Computed values

We ran r²SCAN shifted to the HSE06 gap on K3NaCe2O6 (C2/m) and found that its zero-frequency electronic refractive index is 1.85, its ε<sub>∞</sub> is 3.42, its optical constant n at 589 nm is 1.89, its long-wavelength birefringence is 0.100, its birefringence Δn at 589 nm is 0.116 and its ν<sub>d</sub> is 27. We ran r²SCAN+rVV10 shifted to the HSE06 gap on rhombohedral K<sub>3</sub>AuSe<sub>2</sub> (R-3c, rhombohedral) and found that its zero-frequency electronic refractive index is 1.98, its ε<sub>∞</sub> is 3.91, its optical constant n at 589 nm is 2.08, its long-wavelength birefringence is 0.371, its birefringence Δn at 589 nm is 0.449 and its ν<sub>d</sub> is 13. We ran r²SCAN shifted to the HSE06 gap on tetragonal Sr<sub>4</sub>CdF<sub>10</sub> (I4/m, tetragonal) and found that its zero-frequency electronic refractive index is 1.48, its ε<sub>∞</sub> is 2.20, its optical constant n at 589 nm is 1.49, its long-wavelength birefringence is 0.000, its birefringence Δn at 589 nm is 0.000 and its ν<sub>d</sub> is 95. We ran r²SCAN+rVV10 shifted to the HSE06 gap on triclinic C<sub>20</sub>H<sub>16</sub>N<sub>4</sub>O<sub>4</sub> (P-1, triclinic) and found that its zero-frequency electronic refractive index is 1.89, its ε<sub>∞</sub> is 3.57, its optical constant n at 589 nm is 1.97, its long-wavelength birefringence is 0.558, its birefringence Δn at 589 nm is 0.661 and its ν<sub>d</sub> is 14. When Bi2CdZrO6 (R3) is calculated with r²SCAN shifted to the HSE06 gap, the zero-frequency electronic refractive index is 2.27, the ε<sub>∞</sub> is 5.15, the optical constant n at 589 nm is 2.35, the long-wavelength birefringence is 0.071, the birefringence Δn at 589 nm is 0.087 and the ν<sub>d</sub> is 21. We ran r²SCAN shifted to the HSE06 gap + spin-orbit coupling on trigonal CsTlTeF<sub>6</sub> (P3, trigonal) and found that its zero-frequency electronic refractive index is 1.71, its ε<sub>∞</sub> is 2.91, its optical constant n at 589 nm is 1.74, its long-wavelength birefringence is 0.066, its birefringence Δn at 589 nm is 0.074 and its ν<sub>d</sub> is 34. We ran r²SCAN+U shifted to the HSE06 gap on trigonal YbFeTeO<sub>6</sub> (P-31c, trigonal) and found that its zero-frequency electronic refractive index is 1.88, its ε<sub>∞</sub> is 3.54, its optical constant n at 589 nm is 1.91, its long-wavelength birefringence is 0.047, its birefringence Δn at 589 nm is 0.044 and its ν<sub>d</sub> is 35. When monoclinic Ba<sub>6</sub>TeSe<sub>3</sub>S<sub>2</sub> (C2/m, monoclinic) is calculated with r²SCAN+rVV10 shifted to the HSE06 gap, the zero-frequency electronic refractive index is 2.20, the ε<sub>∞</sub> is 4.83, the optical constant n at 589 nm is 2.34, the long-wavelength birefringence is 0.002, the birefringence Δn at 589 nm is 0.008 and the direct optical absorption onset E<sub>onset</sub> at 1 μm⁻¹ is 2.84 eV. We ran r²SCAN+rVV10 shifted to the HSE06 gap on monoclinic Cd<sub>2</sub>Zn<sub>2</sub>Te<sub>3</sub>Se (C2, monoclinic) and found that its zero-frequency electronic refractive index is 2.67, its ε<sub>∞</sub> is 7.13, its optical constant n at 589 nm is 2.99, its long-wavelength birefringence is 0.027, its birefringence Δn at 589 nm is 0.025 and its direct optical absorption onset E<sub>onset</sub> at 1 μm⁻¹ is 1.85 eV. We ran r²SCAN shifted to the HSE06 gap on Na2Mg(SeO4)2·2H2O (P-1) and found that its zero-frequency electronic refractive index is 1.62, its ε<sub>∞</sub> is 2.64, its optical constant n at 589 nm is 1.64, its long-wavelength birefringence is 0.037, its birefringence Δn at 589 nm is 0.038 and its ν<sub>d</sub> is 59. We ran r²SCAN+U shifted to the HSE06 gap on monoclinic Fe<sub>2</sub>InO<sub>4</sub> (Cm, monoclinic) and found that its zero-frequency electronic refractive index is 2.50, its ε<sub>∞</sub> is 6.27, its optical constant n at 589 nm is 2.07, its long-wavelength birefringence is 0.799, its birefringence Δn at 589 nm is 0.604 and its direct optical absorption onset E<sub>onset</sub> at 1 μm⁻¹ is 0.99 eV. We ran r²SCAN shifted to the HSE06 gap on orthorhombic Cs<sub>2</sub>ZnH<sub>4</sub> (Pnma, orthorhombic) and found that its zero-frequency electronic refractive index is 1.75, its ε<sub>∞</sub> is 3.05, its optical constant n at 589 nm is 1.79, its long-wavelength birefringence is 0.001, its birefringence Δn at 589 nm is 0.002 and its ν<sub>d</sub> is 24. We ran r²SCAN+rVV10 shifted to the HSE06 gap on orthorhombic Ag<sub>2</sub>SiTe<sub>2</sub>Se (Cmc2<sub>1</sub>, orthorhombic) and found that its zero-frequency electronic refractive index is 3.03, its ε<sub>∞</sub> is 9.15, its optical constant n at 589 nm is 3.31, its long-wavelength birefringence is 0.197, its birefringence Δn at 589 nm is 0.484 and its direct optical absorption onset E<sub>onset</sub> at 1 μm⁻¹ is 1.49 eV. When Fe7O4(PO4)4 (P-1) is calculated with r²SCAN+U shifted to the HSE06 gap, the zero-frequency electronic refractive index is 2.05, the ε<sub>∞</sub> is 4.20, the optical constant n at 589 nm is 1.85, the long-wavelength birefringence is 0.311, the birefringence Δn at 589 nm is 0.784 and the direct optical absorption onset E<sub>onset</sub> at 1 μm⁻¹ is 1.67 eV. When trigonal Cs<sub>3</sub>NaHg<sub>2</sub>F<sub>8</sub> (P-3m1, trigonal) is calculated with r²SCAN shifted to the HSE06 gap, the zero-frequency electronic refractive index is 1.55, the ε<sub>∞</sub> is 2.41, the optical constant n at 589 nm is 1.57, the long-wavelength birefringence is 0.054, the birefringence Δn at 589 nm is 0.059 and the ν<sub>d</sub> is 45. When cubic Fr<sub>2</sub>CuAsBr<sub>6</sub> (Fm-3m, cubic) is calculated with r²SCAN+rVV10 shifted to the HSE06 gap, the zero-frequency electronic refractive index is 2.61, the ε<sub>∞</sub> is 6.81, the optical constant n at 589 nm is 3.27, the direct optical absorption onset E<sub>onset</sub> at 1 μm⁻¹ is 2.34 eV, the calculated optical absorption onset relative to E<sub>g</sub> is 1.32 eV and the direct optical absorption onset E<sub>onset</sub> at 10 μm⁻¹ is 2.40 eV. We ran r²SCAN shifted to the HSE06 gap on monoclinic lithium yttrium polyphosphate (C2/c, monoclinic) and found that its zero-frequency electronic refractive index is 1.60, its ε<sub>∞</sub> is 2.57, its optical constant n at 589 nm is 1.62, its long-wavelength birefringence is 0.028, its birefringence Δn at 589 nm is 0.029 and its ν<sub>d</sub> is 80. We ran r²SCAN+U+rVV10 shifted to the HSE06 gap on rhombohedral RbMnBrCl<sub>2</sub> (R-3m, rhombohedral) and found that its zero-frequency electronic refractive index is 1.76, its ε<sub>∞</sub> is 3.08, its optical constant n at 589 nm is 1.79, its long-wavelength birefringence is 0.015, its birefringence Δn at 589 nm is 0.015 and its ν<sub>d</sub> is 35. We ran r²SCAN+rVV10 shifted to the HSE06 gap on tetragonal C<sub>16</sub>H<sub>40</sub>CuN<sub>14</sub> (I4/m, tetragonal) and found that its zero-frequency electronic refractive index is 1.67, its ε<sub>∞</sub> is 2.79, its optical constant n at 589 nm is 1.71, its long-wavelength birefringence is 0.246, its birefringence Δn at 589 nm is 0.291 and its ν<sub>d</sub> is 19. We ran r²SCAN shifted to the HSE06 gap on monoclinic KSmP<sub>2</sub>S<sub>6</sub> (P2<sub>1</sub>, monoclinic) and found that its zero-frequency electronic refractive index is 2.25, its ε<sub>∞</sub> is 5.08, its optical constant n at 589 nm is 2.35, its long-wavelength birefringence is 0.069, its birefringence Δn at 589 nm is 0.073 and its ν<sub>d</sub> is 17. When trigonal ZnBeTe<sub>2</sub> (P3m1, trigonal) is calculated with r²SCAN shifted to the HSE06 gap + spin-orbit coupling, the zero-frequency electronic refractive index is 2.65, the ε<sub>∞</sub> is 7.03, the optical constant n at 589 nm is 2.84, the long-wavelength birefringence is 0.064, the birefringence Δn at 589 nm is 0.083 and the direct optical absorption onset E<sub>onset</sub> at 1 μm⁻¹ is 2.85 eV. When orthorhombic CaAc<sub>2</sub>H<sub>8</sub> (Immm, orthorhombic) is calculated with r²SCAN shifted to the HSE06 gap, the zero-frequency electronic refractive index is 2.23, the ε<sub>∞</sub> is 4.98, the optical constant n at 589 nm is 2.35, the long-wavelength birefringence is 0.056, the birefringence Δn at 589 nm is 0.079 and the direct optical absorption onset E<sub>onset</sub> at 1 μm⁻¹ is 3.47 eV. We ran r²SCAN+rVV10 shifted to the HSE06 gap on rhombohedral Rb<sub>3</sub>Sc<sub>3</sub>TiSe<sub>8</sub> (R-3m, rhombohedral) and found that its zero-frequency electronic refractive index is 2.58, its ε<sub>∞</sub> is 6.63, its optical constant n at 589 nm is 2.84, its long-wavelength birefringence is 0.336, its birefringence Δn at 589 nm is 0.271 and its direct optical absorption onset E<sub>onset</sub> at 1 μm⁻¹ is 1.55 eV. We ran r²SCAN shifted to the HSE06 gap + spin-orbit coupling on Cs2UO2Se2 (C2/m) and found that its zero-frequency electronic refractive index is 2.13, its ε<sub>∞</sub> is 4.52, its optical constant n at 589 nm is 2.48, its long-wavelength birefringence is 0.381, its birefringence Δn at 589 nm is 0.932 and its direct optical absorption onset E<sub>onset</sub> at 1 μm⁻¹ is 2.15 eV.